Computed values

## Ag7ZnAl4 (C2/m, #12)
r²SCAN results
energy above the ground-state hull: 31 meV/atom
cohesive energy of the solid: 3.01 eV atom⁻¹
D(E_F): 0.21 per eV per atom
bare electronic specific heat coefficient γ: 6.1 mJ/(mol K²)
theoretical density: 7.93 g/cm3

## BaAuZn (P-6m2)
r²SCAN results
energy above the ground-state hull: 1 meV/atom
cohesive energy of the solid: 2.90 eV atom⁻¹
D(E_F): 0.66 per eV per atom
bare electronic specific heat coefficient γ: 4.68 mJ/(mol K²)
theoretical density: 7.92 g/cm3
SOC-corrected formation energy: -0.595 eV atom⁻¹

## Au3Sn2Ge (Cmc21, #36)
r²SCAN results
energy above the ground-state hull: 76 meV/atom
cohesive energy of the solid: 3.46 eV atom⁻¹
D(E_F): 0.40 per eV per atom
bare electronic specific heat coefficient γ: 5.64 mJ/(mol K²)
theoretical density: 11.15 g/cm3
SOC-corrected formation energy: -0.024 eV atom⁻¹

## Hf2CuGe4 (Cmcm)
r²SCAN results
energy above the ground-state hull: 0.0 meV/atom
cohesive energy of the solid: 5.04 eV atom⁻¹
D(E_F): 0.26 per eV per atom
bare electronic specific heat coefficient γ: 4.27 mJ/(mol K²)
theoretical density: 10.03 g/cm3
SOC-corrected formation energy: -0.448 eV atom⁻¹

## ScMgNiCu (F-43m, #216)
r²SCAN results
energy above the ground-state hull: 60 meV/atom
cohesive energy of the solid: 3.81 eV atom⁻¹
D(E_F): 0.62 per eV per atom
bare electronic specific heat coefficient γ: 5.84 mJ/(mol K²)
theoretical density: 5.19 g/cm3

## V14MoRh (P4/mmm, #123)
r²SCAN results
energy above the ground-state hull: 10 meV/atom
cohesive energy of the solid: 4.90 eV atom⁻¹
D(E_F): 1.29 per eV per atom
bare electronic specific heat coefficient γ: 48.5 mJ/(mol K²)
theoretical density: 7.08 g/cm3

## MgIr6Si4 (P-6m2, #187)
r²SCAN results
energy above the ground-state hull: 9 meV/atom
cohesive energy of the solid: 6.42 eV atom⁻¹
D(E_F): 0.28 per eV per atom
bare electronic specific heat coefficient γ: 7.2 mJ/(mol K²)
theoretical density: 13.56 g/cm3
SOC-corrected formation energy: -0.657 eV atom⁻¹

## Mg3Au3Ga2 (C2/m, #12)
r²SCAN results
energy above the ground-state hull: 82 meV/atom
cohesive energy of the solid: 3.04 eV atom⁻¹
D(E_F): 0.32 per eV per atom
bare electronic specific heat coefficient γ: 5.92 mJ/(mol K²)
theoretical density: 9.45 g/cm3
SOC-corrected formation energy: -0.414 eV atom⁻¹

## V4Cr (R-3m)
r²SCAN results
energy above the ground-state hull: 17 meV/atom
cohesive energy of the solid: 4.42 eV atom⁻¹
D(E_F): 1.13 per eV per atom
bare electronic specific heat coefficient γ: 13.30 mJ/(mol K²)
theoretical density: 6.57 g/cm3

## Ba6Pt2S (R-3)
r²SCAN results
energy above the ground-state hull: 94 meV/atom
cohesive energy of the solid: 3.89 eV atom⁻¹
D(E_F): 0.78 per eV per atom
bare electronic specific heat coefficient γ: 16.56 mJ/(mol K²)
theoretical density: 4.93 g/cm3
SOC-corrected formation energy: -0.913 eV atom⁻¹

## BaSb2As (C2/m)
r²SCAN+rVV10 results
energy above the ground-state hull: 47 meV/atom
cohesive energy of the solid: 3.40 eV atom⁻¹
D(E_F): 0.14 per eV per atom
bare electronic specific heat coefficient γ: 1.32 mJ/(mol K²)
theoretical density: 5.80 g/cm3
SOC-corrected formation energy: -0.684 eV atom⁻¹

## Ti2Co2Sn (R-3m, #166)
r²SCAN results
energy above the ground-state hull: 91 meV/atom
cohesive energy of the solid: 4.72 eV atom⁻¹
D(E_F): 0.61 per eV per atom
bare electronic specific heat coefficient γ: 7.20 mJ/(mol K²)
theoretical density: 7.60 g/cm3
SOC-corrected formation energy: -0.304 eV atom⁻¹